Computed values

Task: estimate the r2SCAN meta-GGA result for Ca2Ni4GaP3 (space group P-4m2).
Answer: nearest neighbours (Ni–P) 2.26 Å, nearest neighbours (Ni–Ga) 2.34 Å and nearest neighbours (Ca–P) 2.98 Å

Task: estimate the r2SCAN meta-GGA result for Ta2Ru5GaB2 (space group P4/mbm).
Answer: nearest neighbours (Ru–B) 2.16 Å, nearest neighbours (Ru–Ga) 2.57 Å and nearest neighbours (Ta–B) 2.59 Å